NdNbO4 (neodymium orthoniobate) (space group Cmc2_1, No. 36) by r2SCAN+rVV10 => conventional cell volume 316.1 Å³, number of formula units Z 4
NbZrNa3Si3O12 (space group Cc, No. 9) by r2SCAN+rVV10 => conventional cell volume 1036 Å³, number of formula units Z 4, volume per atom 12.95 Å³